Computed values

[r²SCAN] Y2Pt3Si [P21/c]: cell volume = 461.8 Å³, number of atoms in the cell = 24
[HSE06] AgCd₂GaTe₄ [I-42m, tetragonal]: unit-cell volume = 529.6 Å³, number of atoms in the cell = 16